Simulation summary

- CuAl2S4 (P-42m): r²SCAN Cu magnetic moment 0.34 μB, S magnetic moment 0.11 μB
- C₁₀H₈F₃NO (P1̄): r2SCAN+rVV10 shifted to the HSE06 gap 589 nm refractive index along an indicatrix axis inclined at 20° to b 1.51, principal index of refraction at λ = 589 nm with vibration direction 43° from c 1.83, principal index of refraction at λ = 589 nm with vibration direction 50° from c 1.94
- CaInBr₃ (Cmcm): r2SCAN+rVV10 constant-volume specific heat capacity at 298 K 0.308 J g⁻¹ K⁻¹
- CsMgBiBr₆ (P312): GGA-PBEsol average volume per atom 39 Å^3/atom
- KZnP (P6₃/mmc), at 600 K: r²SCAN intragrain lattice thermal conductivity along a for a grain size of 100 nm 2.9 W m-1 K-1, grain-interior phonon thermal conductivity parallel to b at 100 nm grain size 2.9 W m-1 K-1, c-axis lattice thermal conductivity of a single 100 nm grain 1.0 W m-1 K-1
- CsAs4F13 (I-4): r²SCAN frequency of the highest phonon mode 689 cm^-1, highest LO phonon frequency at Γ 688 cm^-1, mean phonon frequency 256 cm^-1, Debye temp. (from avg. phonon frequency) 491 K, largest phonon DOS gap 196 cm^-1, energy of zero-point lattice vibrations 47.6 meV per atom
- Y₅Fe (C2/m): r²SCAN volume scaling exponent of the magnetic moment 0.44, bulk modulus (K) 43.1 GPa
- SnSTe (P3m1): LAK DOS within ~0.2 eV of EF 0.160 states/eV per atom, average band velocity magnitude at EF 2.856 10⁵ m/s
- Ge₂PtS₂Te₂, neutral missing germanium atom in a sheet, 35-atom cell: r2SCAN+D3(BJ)-ATM (remark: doubtful) IP 5.2 eV
- Y₂Te₃ (diyttrium tritelluride) (Fddd): HSE calculated band gap Eg 1.3 eV
- RbK₂AlSb₂ (Ibam): r2SCAN+rVV10 average volume per atom 38 Å^3/atom
- amorphous Al₀.₅₅Si₀.₄₅O₀.₈₂₇N₀.₅₉₉: r2SCAN+rVV10 (remark: a learned potential made the glass) site-averaged Al Born charge 2.77 e, site-averaged N Born charge -2.25 e, site-averaged O Born charge -1.93 e, site-averaged Si Born charge 3.17 e